First-principles data

MnGa2Al6 in P-62m, +2% uniaxial strain along [0001] by r²SCAN => cell length a 7.087 Å, cell parameter along the c axis 3.223 Å, theoretical density 4.221 g/cm^3, mean NN distance 2.527 Å, smallest first-neighbour distance of gallium 2.660 Å, longest Ga–X distance (X = first-shell neighbor) 2.790 Å
trigonal cesium rubidium zinc antimonide CsRbZn2Sb2 in P-3m1 by Hartree-Fock => theoretical energy band gap 5.83 eV